Simulation summary

At the r²SCAN+rVV10 level, anti-Th3P4-type Bi$_3$Nd$_4$ shows a Nd site magnetic moment without 4f moments of 0.28 μB and a Bi site magnetic moment without 4f moments of -0.03 μB. According to DFT (r2SCAN), NdCdTl [P63/mmc] has a Nd site magnetic moment without 4f moments of 0.14 μB.